Calculated properties

When Pd2MoO6 (P42/mnm) is calculated with DFT (r2SCAN), the bulk modulus B0 is 201 GPa.
When Ag2ZrF6 (P-31m) is calculated with B1WC, the theoretical lowest direct band-gap energy E_dir is 4.143 eV.
When low-temperature argyrodite Li6AsS5I is calculated with DFT (r2SCAN) (remark: signs depend on the cell's orientation), the piezoelectric tensor component e31 is -0.17 C m⁻², the piezoelectric tensor component e32 is -0.12 C m⁻², the piezoelectric tensor component e33 is 0.25 C m⁻² and the piezoelectric tensor component e35 is -0.03 C m⁻².
When Nb2Mo2CN3 (Pm) is calculated with DFT (r2SCAN), the electronic DOS in a window of about ±0.2 eV centered on the Fermi energy is 0.244 states/eV per atom.
We ran r2SCAN shifted to the HSE06 gap on KAgMgF4 (I4mm) and found that its direct optical absorption onset E_onset at 1 μm⁻¹ is 5.41 eV, its theoretical absorption edge offset above Eg is 0.76 eV, its direct optical absorption onset E_onset at 10 μm⁻¹ is 6.95 eV, its α_dir(589 nm) is 0.00 per μm and its limiting efficiency of a 0.5-micrometre-thick solar cell based on the direct absorption spectrum is 0.0 %.
We ran DFT (r2SCAN) on Ti6IrIn (Pm-3) and found that its elastic tensor component C11 is 216 GPa, its elastic tensor component C12 is 98.2 GPa and its elastic tensor component C44 is 23.7 GPa.
We ran revTPSS on AlB3P2As2 (P3m1) and found that its electronic DOS in a window of about ±0.2 eV centered on the Fermi energy is 0.151 states/eV per atom.
When Ge2As2Te5(0001) covered by K(110) is calculated with r2SCAN+rVV10 with HSE06 band edges (remark: this method failed a lab check: a barrier's change between two metals on one substrate), the Schottky barrier height for electrons is -0.18 eV and the Schottky barrier height for holes is 0.63 eV.
When Li2SnMoO6 (R3) is calculated with r2SCAN+U, the shear modulus μ is 92 GPa and the Young modulus is 224 GPa.
When the (130) surface of Ti3P (I-4) is calculated with DFT (r2SCAN), the specific surface energy is 2.21 J/m².
When ErPtSn (P-62m) is calculated with DFT (r2SCAN), the plasma energy ħω_p is 3.08 eV, the √⟨v_F²⟩ is 5.17 ×10⁵ m/s, the bulk resistivity × electron mean free path is 27.9 ×10⁻¹⁶ Ω m², the minimum plasma frequency is 2.39 eV, the maximum Drude plasma frequency is 4.13 eV and the resistivity × MFP along the best axis is 15.1 ×10⁻¹⁶ Ω m².
We ran hybrid DFT (HSE06) on LiNbO3-type ZnTiO3 (R3c) and found that its theoretical band gap is 4.58 eV. As measured, ZnTiO3 (R-3) has a band gap of 3.06 eV.
We ran SevenNet-l3i5 (machine-learned potential) on BaZnGe (P4/nmm) and found that its frequency of the highest optical mode at Γ in the computed cell is 130.3 cm⁻¹.
When Pt5ZnAl2 (Cmmm) is calculated with DFT (r2SCAN), the electronic DOS in a window of about ±0.2 eV centered on the Fermi energy is 0.159 states/eV per atom.
When ScZrN2 (P4/mmm) is calculated with DFT-PBEsol, the volume is 11.5 Å^3/atom.
When La3Pd4Ga2 (C2/m) is calculated with DFT (r2SCAN), the interband part of Im ε(ω) at a photon energy of 3 eV is 10 and the interband part of Im ε(ω) at a photon energy of 5 eV is 7.9.
When Ag2Mn2TaS6 (C2/m) is calculated with DFT (r2SCAN), the ρ is 5.51 g/cm³.
We ran DFT (r2SCAN) on RbBe2PH2 (Cmcm) and found that its phonon free energy at 50 K is 110 meV per atom, its phonon free energy at 100 K is 108 meV per atom, its phonon free energy at 200 K is 98 meV per atom, its phonon free energy at 298 K is 83 meV per atom, its phonon free energy at 600 K is 8 meV per atom and its phonon free energy at 1000 K is -140 meV per atom.
When lanthanum manganese oxide (Pnma) is calculated with DFT (r2SCAN), the net magnetic moment μ is 0.80 μ_B/atom.
When CdZnSe2 (P3m1) is calculated with r2SCAN and r2SCAN+rVV10, the highest LO frequency of the IR-active modes is 240 cm⁻¹.
When TaNb2Mo5 (I4/mmm) is calculated with DFT (r2SCAN), the Ta 5d contribution to N(EF) in states per eV per Ta atom is 0.33, the Nb 4d contribution to N(EF) in states per eV per Nb atom is 0.34 and the Mo 4d contribution to N(EF) in states per eV per Mo atom is 0.48.
When BaMn2(P2O7)2 (P-1) is calculated with r2SCAN+U, the ΔHf is -2.56 eV/atom.
When V2MoCr (F-43m) ((001) biaxial strain, ε = -1.5%) is calculated with MS1, the electronic DOS in a window of about ±0.2 eV centered on the Fermi energy is 0.842 states/eV per atom, the mean Fermi speed is 5.048 10⁵ m/s, the strain-induced change in total energy is 8.085 meV per atom and the average in-plane stress (σxx + σyy)/2 (tensile > 0) is -6.662 GPa.
We ran DFT (r2SCAN) on Li2PdGa (F-43m) and found that its real dielectric function ε1(633 nm) is -15 and its dielectric loss factor ε″ at 633 nm wavelength is 3.7.